1. stannite CuMn$_2$InSe$_4$: r2SCAN meta-GGA volume of the unit cell (16 atoms) 394.8 Å³, volume per atom 24.67 Å³
2. MnCo$_3$Si$_4$ [R3, rhombohedral]: r2SCAN meta-GGA unit cell volume (hexagonal axes, Z = 3) 259.2 Å³, volume per atom 10.80 Å³
3. Cs$_3$AlF$_6$ [Fm$\bar{3}$m, cubic]: WC conventional cell volume 781.1 Å³, number of formula units Z 4
4. Al$_2$MoO$_4$(SeO$_3$)$_2$ [Pnma, orthorhombic]: r2SCAN meta-GGA cell volume 753.6 Å³, number of atoms in the cell 60, volume per atom 12.56 Å³
5. In$_2$GaP$_2$As [I$\bar{4}$m2, tetragonal]: PET-MAD-S 1.6+D3(BJ) (machine-learned potential) volume of the conventional unit cell (Z = 2) 291.2 Å³
6. HfZr$_2$N$_3$ [Pmmn, orthorhombic]: MACE-MPA-0 (machine-learned potential) unit-cell volume (Z = 2) 144.6 Å³
7. SnB2O4 [Ama2]: r2SCAN meta-GGA unit cell volume 271.0 Å³, number of formula units Z 4
8. VTe$_2$ [P6$_3$mc, hexagonal]: HSE06+D3(BJ) (remark: doubtful) unit cell volume 144.7 Å³, number of formula units Z 2
9. CoNiGeSi [P2$_1$, monoclinic]: DFT (PBEsol) unit cell volume 91.85 Å³, number of formula units Z 2
10. BaZnF5 [C2/c]: r2SCAN meta-GGA unit-cell volume (Z = 4) 495.5 Å³
11. MgAg$_5$ [P$\bar{6}$2m, hexagonal]: EAM (force field) unit cell volume 107.4 Å³, number of atoms in the cell 6, volume per atom 17.90 Å³
12. AlSeF7 [P3]: r2SCAN meta-GGA unit cell volume (9 atoms) 142.4 Å³
13. Sc$_5$Ru$_4$Ga [P4/mmm, tetragonal]: r2SCAN+rVV10 conventional cell volume (Z = 1) 166.3 Å³
14. MgHfZrAg [P4mm, tetragonal]: r2SCAN+SOC cell volume 83.81 Å³, number of formula units Z 1
15. MoAsI [P$\bar{6}$m2, hexagonal]: DFT-LDA volume of the unit cell 123.1 Å³, number of formula units Z 2, volume per atom 20.52 Å³
16. Cd$_2$STe [P$\bar{4}$m2, tetragonal]: Stillinger-Weber (force field) conventional cell volume 116.5 Å³, number of formula units Z 1